Formula, Symmetry, System, Functional, Remark, Result
cesium calcium titanium fluoride CsCaTiF₆, C2/m, -, r2SCAN+U, -, mh at 2° to [001] 13 m_e
sodium scandium lead oxide NaScPb₂O₆, R3, "neutral vacancy on the Pb sublattice (site 1 of 2), pure-element reservoirs, 30-atom supercell", r2SCAN, -, formation enthalpy 8.42 eV
Y₆ZnGe₂S₁₄(101̄0) slab, P3, "top layer half a layer of Zn, then 2 S, from the bulk band edges", HSE06, -, surface IP 6.08 eV
ordered AgBS₀.₅Se₁.₅(100) slab, C2, film thickness 4.5 Å, PBEsol, -, surface IP 5.44 eV
ordered W₀.₅Mo₀.₅Se₂, Cmm2, "Ni-for-W substitution, in the growth environment that most promotes this defect", r2SCAN+rVV10 with HSE06 band edges, further charges may be stable, defect formation energy at the valence band maximum (q = -4) 7.52 eV
samarium rhodium carbide SmRh₃C, Pm3̄m, -, r2SCAN, -, CIELAB lightness 79; CIE a* -6; b* (CIELAB color) 1; CIELAB chroma 6
indium vanadium oxide InVO₄, Pnc2, -, LDA (VWN), doubtful: it includes the strain energy of another functional's geometry, ΔE (vs. Cmcm phase) 23.44 meV per atom
F-43m BeSe(110) on P-3m1 ZrSe2(0001), -, -, r2SCAN+rVV10 with HSE06 band edges, -, valence band offset (BeSe relative to ZrSe₂) -0.56 eV; conduction band offset (BeSe relative to ZrSe₂) 1.93 eV
calcium palladium nitride CaPdN, P4₂/mmc, -, r2SCAN, -, shear modulus G 46.3 GPa; E-modulus 121 GPa; Poisson ratio (ν) 0.31; theoretical density 5.34 g/cm3; hydrostatic bulk modulus 92.9 GPa; A^U 1.8
VPdCu intermetallic, P4/nmm, -, r2SCAN, -, ratio of absorption cross-section to particle volume for a small sphere suspended in water at wavelengths of 400 to 700 nm 12 μm²/μm³; ratio of absorption cross-section to particle volume for a small sphere suspended in water at wavelengths of 700 to 1350 nm 4.2 μm²/μm³
sodium phosphide NaP, P2₁2₁2₁, -, r2SCAN, -, energy above the ground-state hull 0.0 meV per atom; cohesive energy (E_coh) 2.74 eV atom⁻¹; theoretical density 2.11 g/cm3
TiRuNi₂ intermetallic, P4/mmm, -, MACE-MPA-0 (machine-learned potential), without LO-TO splitting, highest optical phonon frequency at Γ 236 1/cm
magnesium manganese selenide MgMnSe₂, P4̄m2, +2% equibiaxial strain in (001), PBEsol+DMFT, -, maximum dynamically screened moment of a d shell in the paramagnetic state 4.809 μB; max. instantaneous d moment 4.829 μB
potassium thallium indium selenide K₂TlInSe₄, I4̄, -, r2SCAN+rVV10, -, energy above the ground-state hull 58 meV per atom; cohesive energy (E_coh) 3.11 eV atom⁻¹; theoretical density 4.62 g/cm3; formation energy with SOC -0.899 eV atom⁻¹
SrCrAsO₆, P312, -, r2SCAN+U, -, energy above the ground-state hull 113 meV per atom; theoretical density 4.57 g/cm3
amorphous Co66B22W12, -, -, r2SCAN, a learned potential made the glass, phonon heat capacity Cv(100 K) in the harmonic approximation 0.177 J g⁻¹ K⁻¹; phonon heat capacity Cv(150 K) in the harmonic approximation 0.248 J g⁻¹ K⁻¹; phonon heat capacity Cv(200 K) in the harmonic approximation 0.292 J g⁻¹ K⁻¹; phonon heat capacity Cv(250 K) in the harmonic approximation 0.320 J g⁻¹ K⁻¹; phonon heat capacity Cv(300 K) in the harmonic approximation 0.338 J g⁻¹ K⁻¹; phonon heat capacity Cv(400 K) in the harmonic approximation 0.360 J g⁻¹ K⁻¹
ordered Ga₀.₂₅Al₀.₇₅As₀.₅P₀.₂₅Sb₀.₂₅, Cm, -, r2SCAN, -, frequency of the lowest Γ-point optical mode (negative values denote imaginary frequencies) 85.47 1/cm
Nb₅Fe intermetallic, P4/mmm, "biaxially strained by +1.6% in the (001) plane, cell otherwise fixed", PBEsol, -, frequency of the lowest Γ-point optical mode (negative values denote imaginary frequencies) 59.85 1/cm
Tl2SbBi, F-43m, -, HSE06, -, density of states N(E) averaged over approximately EF ± 0.4 eV 0.145 states/eV per atom
Sc₃Ni₂RhSn₃ intermetallic, P6̄2m, "(112̄1) facet, top layer Rh, then Sn and, on the other side, top layer 2 Ni, then 2 Sc", r2SCAN, -, average surface energy 1.27 J/m2; average isotropic surface stress (positive = tensile) 1.2 N/m
lanthanum vanadium oxide LaV₃O₉, C222₁, -, r2SCAN, -, "a-axis hole effective mass 2.0 m_e; b-axis hole mass mh,b 2.7 m_e"
indium aluminum antimonide InAl₂Sb₃, Cc, -, r2SCAN+rVV10, -, E(VB) − E(VB−1) 0.00 eV
C₁₈H₁₄FNO₄, P2₁, -, r2SCAN+rVV10, -, N 2p electron count per atom (filled states) 3.4; occupied N 2p band centre relative to the VBM -6.51 eV; F 2p electron count per atom (filled states) 5.3; occupied F 2p band centre relative to the VBM -6.31 eV
Cd2Ge2AsP3, C2, -, "strained cells' levels (r2SCAN, without spin-orbit coupling)", -, electron deformation potential 7.6 eV